compound & symmetry & case & method & result \\
\hline
Sn2P2S6 & Pc & neutral S vacancy, site 2a at 0.56 0.23 0.96, S-rich & r2SCAN & formation energy of the unrelaxed defect 1.49 eV; total magnetic moment change ΔM 0.0 Bohr magnetons \\
P63mc ZnO(11-20) on Pca21 ZrO2(210) & - & - & r2SCAN+rVV10 & separation work 1.50 J m⁻²; shortest nearest-neighbour distance across the interface 1.96 Å; interface dipole 0.28 eV \\